Computed values

hexagonal Sn<sub>3</sub>ZnCa<sub>2</sub> (P6<sub>3</sub>/mmc, #194) / DFT (r2SCAN) / net moment per formula unit 0.00 μB
monoclinic In<sub>2</sub>CuGe<sub>2</sub>N<sub>5</sub> (P2<sub>1</sub>, #4) / DFT (r2SCAN) / total magnetic moment per formula unit 0.00 μB